Simulation summary

crystal  symmetry  functional  result
pyrochlore lutetium stannate  -  r2SCAN+U  cell volume V (88 atoms) 1093 Å³
orthorhombic Ge4Hf5  Pnma  DFT (r2SCAN)  unit cell volume 669.6 Å³; number of formula units Z 4
hexagonal SnTi  P6/mmm  DFT (r2SCAN)  unit cell volume 136.0 Å³; number of atoms in the cell 6
rhombohedral O3SbSc  R3m  hybrid DFT (HSE06)  unit cell volume (hexagonal axes, Z = 3) 223.1 Å³; volume per atom 14.87 Å³
tetragonal PbTiO3 (lead titanium oxide)  P4mm  vdW-DF-cx  conventional cell volume 61.70 Å³; number of atoms in the cell 5
tetragonal PdPtSn4  P4/mmm  DFT (r2SCAN)  unit cell volume 136.5 Å³; number of atoms in the cell 6
Cd2Sn2As2BiSb  C2  r2SCAN+SOC  volume of the unit cell (Z = 2) 515.9 Å³
EuVO4  I41/amd  PBE+U  unit cell volume 345.8 Å³; number of formula units Z 4
tetragonal LaAl2 (lanthanum dialuminide)  I4_1/amd  DFT (r2SCAN)  volume of the unit cell 308.4 Å³; number of atoms in the cell 12
hexagonal BP (boron monophosphide)  P-6m2  DFT-PBEsol  conventional cell volume (Z = 1) 20.38 Å³
triclinic Au3Cu3In2Pd3Sn  P-1  DFT (r2SCAN)  unit cell volume 193.2 Å³; number of atoms in the cell 12
trigonal AlScSi2  P-3m1  DFT (r2SCAN)  cell volume V 142.5 Å³; number of formula units Z 2
CaLa2Ag3  P4/mmm  DFT (r2SCAN)  unit cell volume 161.2 Å³; number of formula units Z 1; volume per atom 26.87 Å³
orthorhombic Hg3Se2Te2Zn  Pmm2  AM05  volume of the conventional unit cell 237.6 Å³; number of atoms in the cell 8; volume per atom 29.70 Å³
monoclinic BaF5OPa  C2  DFT (r2SCAN)  conventional cell volume (Z = 6) 707.0 Å³
tetragonal GePd2Sr5  I4/mcm  DFT (r2SCAN)  conventional cell volume 1014 Å³; number of atoms in the cell 32